Calculated properties

Compound  Space group  Theory  Index of refraction at 589 nm for light polarized 32° from the c-axis  Refractive index n along [010] at λ = 589 nm  589 nm refractive index along an indicatrix axis inclined at 20° to a
SrCePuN3  P21/m  r2SCAN shifted to the HSE06 gap  2.42  2.73  2.96